First-principles data

crystal & space group & functional & unit cell volume (3 atoms) [Å³] \\
\hline
AlB2-type MgB2 & P6/mmm & DFT-r2SCAN & 28.54 \\